First-principles data

Calculations on Tl2Ge3Br8 (C2/m) with r2SCAN+rVV10 yield an atomic volume of 33.2 Å^3/atom.
Calculations on AlGeS3 (R-3) with r2SCAN+rVV10 yield an energy barrier for interlayer sliding of 1.37 meV/Å².
Calculations on interstitial Zr (Zr_i) in orthorhombic SZO (Pnma) with r2SCAN with HSE06 band edges (remark: further charges may be stable) yield a number of unpaired electrons in the +4 charge state of 0.00 and a number of unpaired electrons in the +1 charge state of 1.
With PBEsol, we obtain for ordered FeCo2Si0.25Ge0.75 (Pm-3m) a density of states within about 0.4 eV of the Fermi energy of 1.150 states/eV per atom, a spin polarisation of the electronic states near the Fermi level of -68.63 % and a highest spin moment of any atom of 2.729 μB.
With r2SCAN+rVV10, we obtain for MnSbTe2I (C2/m) a density of states effective mass for electrons of 0.65 m_e, a 300 K effective density of conduction-band states NC of 1.3e+19 per cm³, a ΔE to next CB (same spin) of 0.01 eV, a hole effective mass mh* of 1.2 m_e, a mdh* of 3.6 m_e and an effective density of states for holes at room temperature of 1.7e+20 per cm³.
With r2SCAN+U, we obtain for In2V2O7 (Cm) a magnetization M of 0.18 μB/atom.
With r²SCAN, we obtain for Fe4Ge2B (I4/mcm) a maximum on-site magnetic moment of 2.46 μB, a μ0M of 1.32 T, an abs(P(EF)) of 40 % and an energy of the lowest non-ferromagnetic order relative to the ferromagnetic state of 22.7 meV per magnetic atom.
With r²SCAN, we obtain for Fe4Ni3Si (Immm) a lightness (L*) of 81, an a* of 0.00, a CIELAB yellow-blue coordinate b* of 2 and a CIE 1976 a,b chroma of 2.
With r2SCAN+rVV10, we obtain for Sr2ZnSbP (Cmc21) a theoretical Kane energy EP of the lowest direct interband transition of 0.03 eV.
Calculations on Y3Ag3Au2 (P-62m) with r²SCAN yield a bulk elastic modulus of 82 GPa.
Calculations on TaV2O6 (Amm2) with r2SCAN+U yield a Curie temperature TC of 151 K, a mean-field ordering temperature of 246 K, a Weiss constant θ of 221 K, a bandwidth of the spin-wave dispersion of 175 meV, a spin wave stiffness parameter Dsw of 152 meV Å² and an exchange stiffness of 1.9 pJ/m.
Calculations on Sr2EuBiO6 (R-3) with r²SCAN yield a formation energy relative to the convex hull of 16 meV/atom, a cohesion energy of 4.96 eV/atom, a calculated density of 6.84 g cm⁻³ and a DFT+SOC formation energy of -2.416 eV/atom.
Calculations on BiNiO(AsO4) (P-1) with r2SCAN+U yield an electron effective mass m* of 1.40 m_e.
Calculations on Sc2Zr5O13 (R3) with r²SCAN yield a density of states effective mass for electrons of 7.5 m_e, a 300 K effective density of conduction-band states NC of 5.2e+20 per cm³, a CB1–CB2 separation of 0.00 eV, a hole effective mass mh* of 4.9 m_e, a mdh* of 4.9 m_e and an effective density of states for holes at room temperature of 2.7e+20 per cm³.
With HSE06, we obtain for cubic HfO2 (Fm-3m) a theoretical minimum direct band gap of 5.43 eV. Measurements on HfO2 (phase not stated) find a smallest direct gap of 5.9 eV.
With r²SCAN, we obtain for Mn8Sn2B3 (Pmmn) a single-crystal elastic constant C11 of 223 GPa, a single-crystal elastic constant C12 of 54.3 GPa, a single-crystal elastic constant C13 of 66.2 GPa, a single-crystal elastic constant C22 of 204 GPa, a single-crystal elastic constant C23 of 64.0 GPa and a single-crystal elastic constant C33 of 183 GPa.
Calculations on Cu3BrI2 (Imm2) with GFN1-xTB (tight binding) yield a frequency of the lowest Γ-point optical mode (negative values denote imaginary frequencies) of 54.09 1/cm.
Calculations on GeSi2Se6 (C2/c) (at 300 K) with r2SCAN+rVV10 yield a phonon thermal conductivity (κph) of 1.8 W/m-K, a lattice thermal conductivity without isotope scattering of 1.8 W/m-K, a lattice thermal conductivity including grain-boundary scattering (100 nm grains) of 1.3 W/m-K, a lattice thermal diffusivity of 1.2 mm²/s, a volumetric specific heat at constant volume of 1.45 MJ/(m³ K) and a mode-heat-capacity-weighted average anharmonic linewidth as a percentage of frequency of 1.5.
With r2SCAN+rVV10 shifted to the HSE06 gap, we obtain for TlCu2ZrCl8 (P-1) a refractive index at 589 nm in a direction 34° from the b axis of 1.78, a refractive index at 589 nm at 49° to the c axis of 1.92 and a real part of the refractive index at 589 nm with the electric field 16° off the a axis of 2.04.
Calculations on CaY2S4 (Cmmm) with r2SCAN+rVV10 yield a bulk elastic modulus of 68 GPa.
Calculations on LaPt7Sb2P2 (I4/mmm) with r²SCAN yield an average atomic basin volume of lanthanum from Bader analysis of 16.7 Å^3, an average atomic basin volume of platinum from Bader analysis of 20.6 Å^3, an average atomic basin volume of antimony from Bader analysis of 23.0 Å^3 and an average atomic basin volume of phosphorus from Bader analysis of 14.7 Å^3.
With r2SCAN+rVV10, we obtain for Cs4BaU3S12 (Im-3m) a formation energy from the elements of -1.55 eV/atom.
Calculations on Mg on Al's site in Ga7AlSb8 (F-43m) (in the growth that favours it most) with r2SCAN+rVV10 with HSE06 band edges yield a formation energy at the VBM for charge state 0 of 0.81 eV and a formation energy at the VBM for charge state -1 of 0.83 eV.
Calculations on NbSn2Te6 (C2/m) with rVV10 yield a calculated density of 6.186 g cm⁻³, an average distance from each atom to its closest neighbor of 2.920 angstrom, an a-axis lattice constant of 18.66 angstrom, a length of lattice vector b of 4.009 angstrom, a lattice parameter c of 7.944 angstrom and a cell angle beta (conventional cell) of 98.00 degrees.